DFT results

Calculations on the Fe-Ga-Al compound FeGa4Al in #140 with derived from the RPA on the volume (on r²SCAN's orbitals) yield a RPA mass density of 6.34 g cm⁻³.